- Ca₂AuBi [P4/mmm, No. 123]: r²SCAN+rVV10 nearest neighbours (Ca–Au) 3.14 Å, nearest neighbours (Ca–Bi) 3.36 Å
- CaZrAu₂Ga₂ [P6̄m2, No. 187]: DFT (r2SCAN) nearest neighbours (Au–Ga) 2.57 Å, nearest neighbours (Zr–Ga) 2.92 Å, nearest neighbours (Ca–Au) 3.24 Å
- Ca2YPaO6 [R3]: DFT (r2SCAN) nearest neighbours (Pa–O) 2.18 Å, nearest neighbours (Y–O) 2.24 Å, nearest neighbours (Ca–O) 2.32 Å
- FePt3 [Pmmm]: DFT (r2SCAN) nearest neighbours (Pt–Pt) 2.69 Å, nearest neighbours (Fe–Pt) 2.71 Å
- NpI3Cl [Cmcm]: r²SCAN+rVV10 nearest neighbours (Np–Cl) 2.49 Å, nearest neighbours (Np–I) 2.90 Å
- Ti₄Ni₁₅Ga [P4/mmm, No. 123]: DFT (r2SCAN) nearest neighbours (Ti–Ni) 2.49 Å, nearest neighbours (Ni–Ga) 2.50 Å, nearest neighbours (Ni–Ni) 2.50 Å
- Y3Fe7Ga2 [R-3m]: DFT (r2SCAN) nearest neighbours (Fe–Ga) 2.52 Å, nearest neighbours (Fe–Fe) 2.54 Å, nearest neighbours (Y–Fe) 2.98 Å, nearest neighbours (Y–Ga) 3.02 Å
- NaGd(SeO4)2 [P-1]: DFT (r2SCAN) nearest neighbours (Se–O) 1.63 Å, nearest neighbours (Gd–O) 2.32 Å, nearest neighbours (Na–O) 2.34 Å
- LiPdIn₂ [Fm3̄m, No. 225]: DFT (r2SCAN) nearest neighbours (Li–In) 2.84 Å, nearest neighbours (Pd–In) 2.84 Å
- Co₆Si₂B [P6̄2m, No. 189]: DFT (r2SCAN) nearest neighbours (Co–B) 2.03 Å, nearest neighbours (Co–Si) 2.34 Å
- RbSiTe₃ [P1̄, No. 2]: r²SCAN+rVV10 nearest neighbours (Si–Te) 2.46 Å, nearest neighbours (Rb–Te) 3.68 Å
- Cs₂SmYS₄ [P2/m, No. 10]: r²SCAN+rVV10 nearest neighbours (Y–S) 2.77 Å, nearest neighbours (Sm–S) 2.81 Å, nearest neighbours (Cs–S) 3.45 Å
- defect stannite ZnGa₂Se₄ [I4̄2m, No. 121]: DFT (r2SCAN) nearest neighbours (Ga–Se) 2.43 Å, nearest neighbours (Zn–Se) 2.46 Å
- Ca2N2S [C2/c]: DFT (r2SCAN) nearest neighbours (N–N) 1.25 Å, nearest neighbours (Ca–N) 2.31 Å, nearest neighbours (Ca–S) 2.79 Å
- LiYbFeF₆ [P1̄, No. 2]: r²SCAN+U nearest neighbours (Fe–F) 2.00 Å, nearest neighbours (Li–F) 2.00 Å, nearest neighbours (Yb–F) 2.18 Å
- CoPt6Al [P4/mmm]: DFT (r2SCAN) nearest neighbours (Co–Pt) 2.74 Å, nearest neighbours (Pt–Al) 2.74 Å, nearest neighbours (Pt–Pt) 2.74 Å
- Gd₂AlGe₆ [C2/m, No. 12]: DFT (r2SCAN) nearest neighbours (Ge–Ge) 2.48 Å, nearest neighbours (Al–Ge) 2.49 Å, nearest neighbours (Gd–Ge) 3.07 Å
- ErIr2Si2 [I4/mmm]: DFT (r2SCAN) nearest neighbours (Ir–Si) 2.39 Å, nearest neighbours (Er–Si) 3.10 Å
- La₆Pt₃Ge [P2₁/m, No. 11]: DFT (r2SCAN) nearest neighbours (La–Pt) 2.88 Å, nearest neighbours (La–Ge) 3.16 Å
- CaLaPd₂ [Fm3̄m, No. 225]: DFT (r2SCAN) nearest neighbours (Ca–Pd) 3.11 Å, nearest neighbours (La–Pd) 3.11 Å
- ZrAsTe [Immm]: DFT (r2SCAN) nearest neighbours (As–As) 2.47 Å, nearest neighbours (Zr–As) 2.81 Å, nearest neighbours (Zr–Te) 2.97 Å
- La5CoIn [P4/mmm]: DFT (r2SCAN) nearest neighbours (La–Co) 3.00 Å, nearest neighbours (La–La) 3.18 Å, nearest neighbours (La–In) 3.59 Å
- Cu₂AuGa [I4̄m2, No. 119]: DFT (r2SCAN) nearest neighbours (Cu–Au) 2.68 Å, nearest neighbours (Cu–Ga) 2.68 Å
- Ta₄GaC₂S [P6̄m2, No. 187]: DFT (r2SCAN) nearest neighbours (Ta–C) 2.18 Å, nearest neighbours (Ta–S) 2.59 Å, nearest neighbours (Ta–Ga) 2.81 Å
- Ce2SiO4Se [Pbcm]: r²SCAN+U nearest neighbours (Si–O) 1.63 Å, nearest neighbours (Ce–O) 2.49 Å, nearest neighbours (Ce–Se) 3.01 Å
- HfNb₃Sn₂C₂ [P3m1, No. 156]: DFT (r2SCAN) nearest neighbours (Nb–C) 2.20 Å, nearest neighbours (Hf–C) 2.25 Å, nearest neighbours (Nb–Sn) 2.98 Å
- NbFeNi14 [P4/mmm]: DFT (r2SCAN) nearest neighbours (Ni–Ni) 2.45 Å, nearest neighbours (Fe–Ni) 2.50 Å, nearest neighbours (Nb–Ni) 2.50 Å
- TiPtSi [P6̄2m, No. 189]: DFT (r2SCAN) nearest neighbours (Pt–Si) 2.39 Å, nearest neighbours (Ti–Si) 2.65 Å
- Cs₂CuCl₃F [Immm, No. 71]: r²SCAN+rVV10 nearest neighbours (Cu–Cl) 2.26 Å, nearest neighbours (Cu–F) 2.65 Å, nearest neighbours (Cs–F) 3.08 Å
- HfPd₈Ga₂ [C2/m, No. 12]: DFT (r2SCAN) nearest neighbours (Pd–Ga) 2.47 Å, nearest neighbours (Hf–Pd) 2.67 Å
- Pu₃As₂O₂ [C2/m, No. 12]: DFT (r2SCAN) nearest neighbours (Pu–O) 2.27 Å, nearest neighbours (Pu–As) 2.85 Å
- TiNb₂S₆ [C2/m, No. 12]: r²SCAN+rVV10 nearest neighbours (Ti–S) 2.43 Å, nearest neighbours (Nb–S) 2.46 Å